Computed values

formula; space group; method; result
Nb3Cd2N; P4132; r²SCAN; unit cell volume (24 atoms) 377.8 Å³
Ni2NBr; P3m1; revPBE; "unit-cell volume 60.21 Å³; number of formula units Z 1; volume per atom 15.05 Å³"
Mg2BeHgS4; R3m; PET-OMat-S (machine-learned potential); unit cell volume (hexagonal axes, Z = 6) 1045 Å³
ZrSnSe4; Imm2; r²SCAN; "cell volume (12 atoms) 333.2 Å³; volume per atom 27.77 Å³"
Au8Zn3In2; Cmmm; r²SCAN; "volume of the conventional unit cell 498.7 Å³; number of formula units Z 2; volume per atom 19.18 Å³"
TiNb3; P4/mmm; r²SCAN; "volume of the conventional unit cell (4 atoms) 70.82 Å³; volume per atom 17.71 Å³"
CuAl2GeO6; P-3m1; rev-vdW-DF2; volume of the conventional unit cell (10 atoms) 106.3 Å³
MoCo2; Immm; GGA-PBEsol; "volume of the unit cell 70.30 Å³; number of atoms in the cell 6"
Cs2KAlCl6; Fm-3m; r²SCAN+rVV10; cell volume V (Z = 4) 1169 Å³
VSnS4; Pmn21; r²SCAN+rVV10; "unit cell volume 250.1 Å³; number of formula units Z 2; volume per atom 20.84 Å³"
Fe2TiSb; Fm-3m; r²SCAN; cell volume V (16 atoms) 223.0 Å³
CaH2; Fm-3m; TM; conventional cell volume (12 atoms) 156.4 Å³
Mg2Co2Al; Immm; r²SCAN; "cell volume 154.3 Å³; number of formula units Z 2; volume per atom 15.43 Å³"
Ba5In; P4/mmm; GGA-PBEsol; "volume of the conventional unit cell 305.1 Å³; number of formula units Z 1; volume per atom 50.85 Å³"
Cu4TeSe2S; I-4; r²SCAN; "volume of the unit cell 326.6 Å³; number of formula units Z 2"
Ca3LaMn4O12; Pm; r²SCAN+U; "unit cell volume (20 atoms) 216.4 Å³; volume per atom 10.82 Å³"